DFT results

r2SCAN+rVV10 run on orthorhombic C18H12BeN2O2S2 (Aea2, orthorhombic) finished: electron mass (along a) = 4.6 m_e, electron mass (along b) = 4.9 m_e, electron mass (along c) = 6.6 m_e